| Crystal | Space group | System | Theory | Result |
|---|---|---|---|---|
| rhombohedral boron subarsenide (0001) on silicon carbide (111)A [F4̄3m], coincidence cell 3 | - | - | r2SCAN+rVV10 | minimum interfacial distance 2.00 Å |
| triclinic iron titanium trioxide | P1̄ | - | r2SCAN+U | magnetization M 0.0 Bohr magnetons per atom |
| pyrochlore calcium pyroantimonate | - | at 600 K | r2SCAN meta-GGA | phonon frequency below which 50% of the heat is carried for a grain size of 100 nm 98 cm⁻¹; phonon frequency below which 90% of the heat is carried for a grain size of 100 nm 307 cm⁻¹ |
| cubic Mn₂Y₂O₇ | Fd3̄m | - | r2SCAN+U | Y RMS displacement per axis at 298 K 0.072 Å; Mn RMS displacement per axis at 298 K 0.051 Å; O RMS displacement per axis at 298 K 0.067 Å |